DFT results

Y6PdTe2 [Pnma, No. 62] / r2SCAN+rVV10 / total spin magnetic moment with spin-orbit coupling 0.26 μB per formula unit
Ta(PO4)2 [Pnma, No. 62] / r2SCAN meta-GGA / total spin magnetic moment with spin-orbit coupling 1.00 μB per formula unit
Ca5Sb2 [C2/c, No. 15] / r2SCAN+rVV10 / total spin magnetic moment with spin-orbit coupling 1.97 μB per formula unit
Sc5Ge2Te2 [Cmce] / r2SCAN meta-GGA / total spin magnetic moment with spin-orbit coupling 2.08 μB per formula unit
Sc2PtSi2 [C2/m, No. 12] / r2SCAN meta-GGA / total spin magnetic moment with spin-orbit coupling 0.52 μB per formula unit
HfFeC [P-62m] / r2SCAN meta-GGA / total spin magnetic moment with spin-orbit coupling 0.34 μB per formula unit
Nb9WO25 [P4/n, No. 85] / r2SCAN+U / total spin magnetic moment with spin-orbit coupling 0.94 μB per formula unit
Y6GaBi2 [P-62m, No. 189] / r2SCAN+rVV10 / total spin magnetic moment with spin-orbit coupling 6.02 μB per formula unit
Y8PtCu2 [C2/m, No. 12] / r2SCAN meta-GGA / total spin magnetic moment with spin-orbit coupling 0.59 μB per formula unit
Co2PaUO8 [I-4m2, No. 119] / r2SCAN+U / total spin magnetic moment with spin-orbit coupling 1.00 μB per formula unit
Y6RhTe5 [C2/m, No. 12] / r2SCAN+rVV10 / total spin magnetic moment with spin-orbit coupling 0.43 μB per formula unit
Zr4NiSn [P4/mcc] / r2SCAN meta-GGA / total spin magnetic moment with spin-orbit coupling 0.12 μB per formula unit
La4RuSn3 [Pmm2, No. 25] / r2SCAN meta-GGA / total spin magnetic moment with spin-orbit coupling 0.77 μB per formula unit
La4Ir6O19 [I23] / r2SCAN meta-GGA / total spin magnetic moment with spin-orbit coupling 1.74 μB per formula unit